Computed values

Calculations on CuGa2O4 [I41/amd] with r2SCAN+U yield a total moment μ_tot of 0.00 μB per formula unit.
With r2SCAN meta-GGA, we obtain for In2La5 [Ibam] a total moment μ_tot of 0.00 μB per formula unit.
Calculations on RhScGe [Pnma] with r2SCAN meta-GGA yield a total moment μ_tot of 0.00 μB per formula unit.
Calculations on Al2CuO4 [I4_1/amd] with r2SCAN meta-GGA yield a total moment μ_tot of 0.00 μB per formula unit.
With r2SCAN+U+rVV10, we obtain for CrInRbBr6 [P312] a total moment μ_tot of 0.00 μB per formula unit.
Calculations on TiCaGeO5 [C2/c] with r2SCAN meta-GGA yield a total moment μ_tot of 0.00 μB per formula unit.
Calculations on L12 CrPt3 [Pm-3m] with optB88-vdW yield a total moment μ_tot of 2.75 μB per formula unit.
With r2SCAN+rVV10, we obtain for SnGeSbTe [R-3m] a total moment μ_tot of 0.00 μB per formula unit.
With r2SCAN meta-GGA, we obtain for Lu3Ni8Al [P63/mmc] a total moment μ_tot of 0.00 μB per formula unit.
Calculations on Co3Te2Se2 [C2/m] with r2SCAN+rVV10 yield a total moment μ_tot of 0.00 μB per formula unit.
Calculations on Mg2Pt3Fe [P4/mmm] with HSE06 hybrid DFT (remark: another spin order may be lower) yield a total moment μ_tot of 4.04 μB per formula unit.
With r2SCAN+rVV10, we obtain for PbFCl-type CaBrF [P4/nmm] a total moment μ_tot of 0.00 μB per formula unit.
With r2SCAN+rVV10, we obtain for P28S5 [Pc] a total moment μ_tot of 0.00 μB per formula unit.
Calculations on RuPu [Pm-3m] with PBEsol+SOC (remark: doubtful) yield a total moment μ_tot of 3.88 μB per formula unit.
Calculations on Zr2Mn2CGe2 [I4/mmm] with HSE06 hybrid DFT (remark: other calculations of this phase find no net moment) yield a total moment μ_tot of 6.60 μB per formula unit.
Calculations on W2N3 [P63/mmc] with rev-vdW-DF2 yield a total moment μ_tot of 0.00 μB per formula unit.
Calculations on NaGeTaO5 [C2/c] with SCAN yield a total moment μ_tot of 0.00 μB per formula unit.
With r2SCAN meta-GGA, we obtain for Sn3Sr [Pm-3m] a total moment μ_tot of 0.00 μB per formula unit.
With r2SCAN meta-GGA, we obtain for Li4CrSbO6 [C2] a total moment μ_tot of 0.00 μB per formula unit.
Calculations on Ga2GeO5 [Cmcm] with r2SCAN meta-GGA yield a total moment μ_tot of 0.00 μB per formula unit.
Calculations on CoZrB4 [Cmmm] with r2SCAN meta-GGA yield a total moment μ_tot of 0.00 μB per formula unit.
With r2SCAN+rVV10, we obtain for Y5Pd2Te2 [Cmce] (remark: the magnetic order is undecided) a total moment μ_tot of 0.00 μB per formula unit.
Calculations on Ca3AlSb3 [Pnma] with r2SCAN+rVV10 yield a total moment μ_tot of 0.00 μB per formula unit.
Calculations on W2ScC3 [P6_3/mmc] with r2SCAN meta-GGA yield a total moment μ_tot of 0.00 μB per formula unit.
With r2SCAN meta-GGA, we obtain for chalcopyrite CdSiAs2 [I-42d] a total moment μ_tot of 0.00 μB per formula unit.
Calculations on monoclinic double perovskite NbYSr2O6 with r2SCAN meta-GGA yield a total moment μ_tot of 0.00 μB per formula unit.
With r2SCAN meta-GGA, we obtain for PbAgPt [Cmcm] a total moment μ_tot of 0.00 μB per formula unit.
With r2SCAN+rVV10, we obtain for K2HfCl6 [I4/m] a total moment μ_tot of 0.00 μB per formula unit.
Calculations on Bi3Zr5P [P6_3/mcm] with r2SCAN meta-GGA yield a total moment μ_tot of 0.00 μB per formula unit.
Calculations on EuGe3 [P6_3/mmc] with LDA (VWN) (remark: other calculations of this phase find no net moment) yield a total moment μ_tot of 6.75 μB per formula unit.
Calculations on La5InSn2 [I4/mcm] with r2SCAN meta-GGA yield a total moment μ_tot of 1.01 μB per formula unit.
Calculations on AlCsGe3O8 [P4_2/m] with r2SCAN+rVV10 yield a total moment μ_tot of 0.00 μB per formula unit.